InTlBaAs<sub>2</sub> (space group C2/m, monoclinic) by r²SCAN+rVV10 → electrons per atom (filled shells, Ba 5p) 5.9, band centre from the valence band top (filled shells, Ba 5p) -13.85 eV, electrons per atom (filled shells, Tl 6s) 1.7, band centre from the valence band top (filled shells, Tl 6s) -5.61 eV, electrons per atom (filled shells, Tl 6p) 1.5, electrons per atom (filled shells, In 5s) 1.0
Sr2PbSe3 (space group Immm) by r²SCAN+rVV10 → electrons per atom (filled shells, Pb 6s) 2.0, band centre from the valence band top (filled shells, Pb 6s) -6.83 eV, electrons per atom (filled shells, Pb 6p) 1.6, electrons per atom (filled shells, Se 4p) 5.2, band centre from the valence band top (filled shells, Se 4p) -1.55 eV
Cd<sub>3</sub>AgBr<sub>8</sub> (space group C2/m, monoclinic) by r²SCAN+rVV10 → electrons per atom (filled shells, Ag 4d) 9.6, band centre from the Fermi level (filled shells, Ag 4d) -3.34 eV, electrons per atom (filled shells, Cd 4d) 10, band centre from the Fermi level (filled shells, Cd 4d) -7.59 eV, electrons per atom (filled shells, Br 4p) 5.5, band centre from the Fermi level (filled shells, Br 4p) -2.07 eV
Sc<sub>2</sub>KF<sub>7</sub> (space group Cmmm, orthorhombic) by DFT (r2SCAN) → electrons per atom (filled shells, K 3p) 6.0, band centre from the valence band top (filled shells, K 3p) -9.30 eV, electrons per atom (filled shells, Sc 3d) 1.0, band centre from the valence band top (filled shells, Sc 3d) -2.37 eV, electrons per atom (filled shells, F 2p) 5.6, band centre from the valence band top (filled shells, F 2p) -1.60 eV
Heusler MnNi<sub>2</sub>Ge (space group Fm-3m, cubic) by DFT (r2SCAN) → electrons per atom (filled shells, Ni 3d) 8.9, band centre from the Fermi level (filled shells, Ni 3d) -2.29 eV, electrons per atom (filled shells, Mn 3d) 5.6, band centre from the Fermi level (filled shells, Mn 3d) -3.09 eV, electrons per atom (filled shells, Ge 4s) 1.5, band centre from the Fermi level (filled shells, Ge 4s) -10.16 eV
Cu<sub>2</sub>LaBa<sub>2</sub>TlO<sub>7</sub> (space group Pmm2, orthorhombic) by r²SCAN+U → electrons per atom (filled shells, Tl 6s) 1.0, band centre from the valence band top (filled shells, Tl 6s) -5.04 eV, electrons per atom (filled shells, Tl 6p) 0.8, band centre from the valence band top (filled shells, Tl 6p) -2.18 eV, electrons per atom (filled shells, Ba 5p) 5.9, band centre from the valence band top (filled shells, Ba 5p) -10.54 eV
Ga<sub>2</sub>Zn<sub>2</sub>La (space group P4/nmm, tetragonal) by DFT (r2SCAN) → electrons per atom (filled shells, Ga 4s) 1.3, band centre from the Fermi level (filled shells, Ga 4s) -6.43 eV, electrons per atom (filled shells, Ga 4p) 2.7, band centre from the Fermi level (filled shells, Ga 4p) -2.64 eV
Y3PtGa3 (space group C2/m) by DFT (r2SCAN) → electrons per atom (filled shells, Y 4d) 1.9, band centre from the Fermi level (filled shells, Y 4d) -1.99 eV, electrons per atom (filled shells, Pt 5d) 8.9, band centre from the Fermi level (filled shells, Pt 5d) -3.53 eV, electrons per atom (filled shells, Ga 4s) 1.1, band centre from the Fermi level (filled shells, Ga 4s) -6.39 eV
Np<sub>2</sub>UNa<sub>3</sub>S<sub>6</sub> (space group C2/m, monoclinic) by DFT (r2SCAN) → electrons per atom (filled shells, U 6d) 2.0, electrons per atom (filled shells, U 5f) 3.1, band centre from the valence band top (filled shells, U 5f) -0.46 eV, electrons per atom (filled shells, Np 6d) 1.9, electrons per atom (filled shells, Np 5f) 4.2, band centre from the valence band top (filled shells, Np 5f) -0.97 eV
InCs<sub>3</sub>P<sub>2</sub> (space group P-1, triclinic) by r²SCAN+rVV10 → electrons per atom (filled shells, Cs 5p) 5.9, band centre from the valence band top (filled shells, Cs 5p) -9.68 eV, electrons per atom (filled shells, In 5s) 1.1, band centre from the valence band top (filled shells, In 5s) -5.63 eV, electrons per atom (filled shells, In 5p) 1.9, electrons per atom (filled shells, P 3p) 4.3
GaZn<sub>4</sub>Ir (space group C2/c, monoclinic) by DFT (r2SCAN) → electrons per atom (filled shells, Ga 4p) 3.1, band centre from the Fermi level (filled shells, Ga 4p) -4.49 eV
AlHfY<sub>2</sub>N (space group P4/mmm, tetragonal) by DFT (r2SCAN) → electrons per atom (filled shells, Y 4d) 2.0, band centre from the Fermi level (filled shells, Y 4d) -2.30 eV, electrons per atom (filled shells, Hf 5d) 2.6, band centre from the Fermi level (filled shells, Hf 5d) -2.23 eV, electrons per atom (filled shells, Al 3p) 2.4, band centre from the Fermi level (filled shells, Al 3p) -1.96 eV
C<sub>18</sub>H<sub>20</sub>Ag<sub>2</sub>N<sub>8</sub> (space group P-1, triclinic) by r²SCAN+rVV10 → electrons per atom (filled shells, H 1s) 0.6, band centre from the valence band top (filled shells, H 1s) -5.68 eV
Sn<sub>3</sub>Sc<sub>5</sub> (space group P6<sub>3</sub>/mcm, hexagonal) by DFT (r2SCAN) → electrons per atom (filled shells, Sc 3d) 1.8, band centre from the Fermi level (filled shells, Sc 3d) -1.47 eV, electrons per atom (filled shells, Sn 5s) 1.4, band centre from the Fermi level (filled shells, Sn 5s) -7.73 eV, electrons per atom (filled shells, Sn 5p) 3.4, band centre from the Fermi level (filled shells, Sn 5p) -2.42 eV
PtPd<sub>2</sub>LaSi (space group P4mm, tetragonal) by DFT (r2SCAN) → electrons per atom (filled shells, Pt 5d) 9.0, band centre from the Fermi level (filled shells, Pt 5d) -3.81 eV, electrons per atom (filled shells, Si 3p) 2.7, band centre from the Fermi level (filled shells, Si 3p) -3.96 eV
Zn<sub>2</sub>Rb<sub>3</sub>F<sub>9</sub> (space group R-3c, rhombohedral) by DFT (r2SCAN) → electrons per atom (filled shells, Rb 4p) 6.0, band centre from the Fermi level (filled shells, Rb 4p) -6.97 eV, electrons per atom (filled shells, Zn 3d) 9.7, band centre from the Fermi level (filled shells, Zn 3d) -4.65 eV, electrons per atom (filled shells, F 2p) 5.7, band centre from the Fermi level (filled shells, F 2p) -1.76 eV
AuCuRb<sub>2</sub>S<sub>2</sub> (space group C2/m, monoclinic) by r²SCAN+rVV10 → electrons per atom (filled shells, S 3p) 5.0, band centre from the valence band top (filled shells, S 3p) -2.82 eV